DFT results

Crystal; Symmetry; System; Theory; Remark; Result
spinel ZnCr2Se4; -; -; r²SCAN; -; "isochoric heat capacity (50 K) 42.7 J/(mol K); isochoric heat capacity (100 K) 104.3 J/(mol K); isochoric heat capacity (200 K) 150.5 J/(mol K); isochoric heat capacity (298 K) 163.1 J/(mol K); isochoric heat capacity (600 K) 171.5 J/(mol K); isochoric heat capacity (1000 K) 173.6 J/(mol K)"
Zr2NiSn; P21/m; -; r²SCAN; -; "energy above hull 141 meV/atom; cohesive energy 5.30 eV/atom; states at Fermi level 0.72 per eV per atom; unenhanced Sommerfeld coefficient 6.80 mJ/(mol K²); density 7.45 g/cm³; formation energy with spin-orbit coupling -0.477 eV/atom"
Ho-Ni-Sn compound Ho2NiSn6; Cmmm; -; r²SCAN; 4f levels left out; "energy above hull 0.0 meV/atom; states at Fermi level 0.31 per eV per atom; unenhanced Sommerfeld coefficient 6.66 mJ/(mol K²); density 8.51 g/cm³; formation energy with spin-orbit coupling -0.475 eV/atom"
yttrium titanium silicide YTi2Si4; Immm; -; r²SCAN; -; "energy above hull 102 meV/atom; cohesive energy 5.23 eV/atom; states at Fermi level 0.47 per eV per atom; unenhanced Sommerfeld coefficient 7.84 mJ/(mol K²); density 4.26 g/cm³"
Ca-La-Y-Co compound CaLa2YCo; P4/mmm; -; r²SCAN; -; "energy above hull 73 meV/atom; cohesive energy 3.73 eV/atom; states at Fermi level 1.24 per eV per atom; unenhanced Sommerfeld coefficient 14.65 mJ/(mol K²); density 4.68 g/cm³"
barium tin oxide BaSn3O4; P-62c; temperature: 300; PET-MAD, anharmonic (SCPH), at 300 K, on a structure that the potential relaxed and DFT didn't; -; "volume at 300 K by SCPH in a learned potential 19.63 Å³ per atom; vibrational entropy at 300 K by SCPH in a learned potential 229.6 J/(mol K)"
cesium cadmium zinc fluoride Cs2CdZn3F12; R-3m; -; r²SCAN; -; "energy above hull 10 meV/atom; cohesive energy 3.41 eV/atom; states at Fermi level 0.23 per eV per atom; unenhanced Sommerfeld coefficient 9.9 mJ/(mol K²); density 4.61 g/cm³"
Sc-Co-Ru-Ga compound Sc4CoRu2Ga; R-3m; -; r²SCAN; -; "energy above hull 30 meV/atom; cohesive energy 5.09 eV/atom; states at Fermi level 0.53 per eV per atom; unenhanced Sommerfeld coefficient 9.92 mJ/(mol K²); density 6.35 g/cm³"
Mg-Rh-Pt-In compound Mg4RhPtIn2; P-6m2; -; r²SCAN; -; "energy above hull 23 meV/atom; cohesive energy 3.35 eV/atom; states at Fermi level 0.47 per eV per atom; unenhanced Sommerfeld coefficient 8.88 mJ/(mol K²); density 6.68 g/cm³; formation energy with spin-orbit coupling -0.501 eV/atom"
strontium indium copper sulfide SrInCuS3; Cmcm; -; GGA-PBEsol; -; "lowest optical phonon at the zone centre (negative if imaginary) 45.62 cm⁻¹; mean linear thermal expansion coefficient at 300 K 18.86 10⁻⁶/K; mean Grüneisen parameter at 300 K 1.715; heat capacity at constant pressure at 300 K 145.20 J/(mol K); entropy at 298.15 K 218.82 J/(mol K)"
PrCu16Zn7AlGe7S32; Cm; -; r2SCAN, harmonic, at constant volume; -; harmonic heat capacity at 298 K by r2SCAN 1440 J/(mol K)
Mo3RhPt2; P3m1; -; PBEsol+DMFT; -; electronic heat capacity coefficient γ 16.422 mJ/(mol K²)
Na3MoO4Cl; P4/nmm; -; r²SCAN; -; "isochoric heat capacity (50 K) 45.0 J/(mol K); isochoric heat capacity (100 K) 107.1 J/(mol K); isochoric heat capacity (200 K) 162.0 J/(mol K); isochoric heat capacity (298 K) 184.5 J/(mol K); isochoric heat capacity (600 K) 210.6 J/(mol K); isochoric heat capacity (1000 K) 218.7 J/(mol K)"
Hf-Fe-Al compound HfFe4Al8; I4/mmm; under 7.5 GPa; PBEsol+DMFT; -; electronic heat capacity coefficient γ 127.30 mJ/(mol K²)
Fe8Zn; I4/mmm; -; r²SCAN; -; "energy above hull 14 meV/atom; cohesive energy 4.30 eV/atom; states at Fermi level 0.60 per eV per atom; unenhanced Sommerfeld coefficient 12.78 mJ/(mol K²); density 7.92 g/cm³"
magnesium nickel copper germanide Mg2NiCuGe2; Ibam; -; r²SCAN; -; "energy above hull 21 meV/atom; cohesive energy 3.55 eV/atom; states at Fermi level 0.44 per eV per atom; unenhanced Sommerfeld coefficient 6.18 mJ/(mol K²); density 5.48 g/cm³"
Fe-Ni-Ir compound Fe2NiIr3; Cmmm; -; r²SCAN; -; "energy above hull 43 meV/atom; cohesive energy 6.00 eV/atom; states at Fermi level 0.56 per eV per atom; unenhanced Sommerfeld coefficient 7.86 mJ/(mol K²); density 15.86 g/cm³; formation energy with spin-orbit coupling -0.104 eV/atom"
Ba4PoSeI2; P2/m; -; r2SCAN+rVV10; -; "energy above hull 12 meV/atom; cohesive energy 3.98 eV/atom; states at Fermi level 0.48 per eV per atom; unenhanced Sommerfeld coefficient 9.04 mJ/(mol K²); density 5.50 g/cm³; formation energy with spin-orbit coupling -1.833 eV/atom"
W-Pt compound W3Pt11; Amm2; -; r²SCAN; -; "energy above hull 27 meV/atom; cohesive energy 6.43 eV/atom; states at Fermi level 0.65 per eV per atom; unenhanced Sommerfeld coefficient 21.6 mJ/(mol K²); density 21 g/cm³; formation energy with spin-orbit coupling -0.232 eV/atom"
Sr-Pt compound Sr5Pt2; C2/c; -; r²SCAN; -; "energy above hull 7 meV/atom; cohesive energy 3.54 eV/atom; states at Fermi level 0.55 per eV per atom; unenhanced Sommerfeld coefficient 9.03 mJ/(mol K²); density 5.53 g/cm³; formation energy with spin-orbit coupling -0.595 eV/atom"
Mg2Ta2FeCoIr2; P-4m2; -; r²SCAN; -; "energy above hull 63 meV/atom; cohesive energy 5.76 eV/atom; states at Fermi level 0.40 per eV per atom; unenhanced Sommerfeld coefficient 7.44 mJ/(mol K²); density 12.82 g/cm³; formation energy with spin-orbit coupling -0.387 eV/atom"
magnesium platinum silicide Mg4PtSi2; R-3m; -; r²SCAN; -; "energy above hull 106 meV/atom; cohesive energy 3.48 eV/atom; states at Fermi level 0.38 per eV per atom; unenhanced Sommerfeld coefficient 6.23 mJ/(mol K²); density 4.10 g/cm³; formation energy with spin-orbit coupling -0.351 eV/atom"
strontium antimonide SrSb; P-62m; -; r2SCAN+rVV10; -; "vibrational entropy (50 K) 15.0 J/(mol K); vibrational entropy (100 K) 39.0 J/(mol K); vibrational entropy (200 K) 70.2 J/(mol K); vibrational entropy (298 K) 89.6 J/(mol K); vibrational entropy (600 K) 124.0 J/(mol K); vibrational entropy (1000 K) 149.4 J/(mol K)"
La-Ru-In compound LaRuIn; P-62m; (10-10) surface, 6.4 Å thick film; PBEsol+DMFT; -; electronic heat capacity coefficient γ 2.208 mJ/(mol K²)